orthorhombic V3O7 (trivanadium heptoxide) (Pmmn), at a temperature of 300 K by r²SCAN+U+rVV10 => size of cubic forces relative to harmonic forces in per cent for classical thermal motion 15, percentage share of four-phonon interactions in the scattering of heat-conducting phonons 9, coherence contribution to lattice thermal conductivity in percent 6
monoclinic Dy2OS2 (P21/c), at a temperature of 300 K by r2SCAN => size of cubic forces relative to harmonic forces in per cent for classical thermal motion 15, percentage share of four-phonon interactions in the scattering of heat-conducting phonons 4, coherence contribution to lattice thermal conductivity in percent 6